Computed values

Within r2SCAN, Mn<sub>5</sub>FeRh<sub>6</sub> (space group Immm) is found to have a highest spin moment in any atom-centred sphere of 3.91 μ_B.